First-principles data

* a-In–Ga–O (31.2 at.% In, 8.8 at.% Ga and 60 at.% O): r²SCAN+rVV10 (remark: a learned potential made the glass) electronic dielectric constant 4.35, static dielectric constant 16.3